| Formula | Functional | Magnetic moment per formula unit [μB] |
|---|---|---|
| modderite (CoAs) | r2SCAN | 0.3 |